crystal & symmetry & method & result \\
\hline
monoclinic Ag$_2$PF$_8$ & #12 & r2SCAN+D3(BJ) & volume of the unit cell 292.8 Å³; number of atoms in the cell 22 \\
tetragonal CsPtPb$_4$ & #140 & r²SCAN & conventional cell volume 850.8 Å³; number of formula units Z 4 \\
monoclinic Mg$_5$BeS$_3$Te$_3$ & #8 & PET-OMat-S+D3(BJ) (machine-learned potential) & unit cell volume (24 atoms) 600.8 Å³; volume per atom 25.03 Å³ \\
orthorhombic Sr$_2$PdPtAg$_2$Ge$_4$ & #21 & vdW-DF3-opt1 & unit cell volume 405.4 Å³; number of formula units Z 2 \\
TlSe-type indium(II) telluride & - & WC & unit cell volume (16 atoms) 489.9 Å³ \\
orthorhombic Y$_3$Cu$_3$O$_8$ & #36 & r2SCAN+U & volume of the conventional unit cell 754.9 Å³; number of atoms in the cell 56; volume per atom 13.48 Å³ \\
tetragonal Rb$_2$LiCl$_3$ & #129 & r2SCAN+rVV10 & unit-cell volume (12 atoms) 328.9 Å³ \\
hexagonal TaMoN$_2$ & #187 & MACE-MPA-0 (machine-learned potential) & volume of the conventional unit cell 84.16 Å³; number of formula units Z 2; volume per atom 10.52 Å³ \\
orthorhombic NiSO$_4$ (nickel sulphate) & #63 & GGA-PBEsol & volume of the conventional unit cell (Z = 4) 252.0 Å³; volume per atom 10.50 Å³ \\
monoclinic BiSbSSe$_2$ & #10 & rVV10 & cell volume V (10 atoms) 279.9 Å³; volume per atom 27.99 Å³ \\
Ni3Cu3Ga2 & Pmmm & GGA-PBEsol & unit cell volume (8 atoms) 91.28 Å³ \\
hexagonal TiRhAl & #194 & HISS & unit cell volume 86.47 Å³; number of formula units Z 2 \\